First-principles data

Within r2SCAN meta-GGA, the 121Sb Mössbauer spectrum of Sc4Sb3 in C2/m is found to have a mean IS (vs. InSb) of 1.55 mm/s. Within HSE06+SOC, n-type carriers in ordered GeTe0.75Se0.25 in R3m, No. 160 is found to have a Seebeck coefficient at 900 K and a carrier concentration of 1e+18 cm⁻³ of 98 uV/K, a Seebeck coefficient at 900 K and a carrier concentration of 1e+19 cm⁻³ of -118 uV/K, a Seebeck coefficient at 900 K and a carrier concentration of 1e+20 cm⁻³ of -176 uV/K and a Seebeck coefficient at 900 K and a carrier concentration of 1e+21 cm⁻³ of -125 uV/K. Al4N2PAs in Amm2, No. 38 was studied in DFT (PBEsol), where its density of states within about 0.4 eV of the Fermi energy equals 0.148 states/eV per atom. Lithium replacing calcium in Ca2Zr3O8 in C2/m, No. 12 was studied in r2SCAN with HSE06 band edges (remark: further charges may be stable), where its acceptor level (−1/0) above Ev equals 1.21 eV and its acceptor level (−1/0) below Ec equals 4.18 eV.